Compound & Space group & Method & Unit cell volume (Z = 2) [Å³] \\
\hline
CoNdSi & #129 & DFT-r2SCAN & 117.0 \\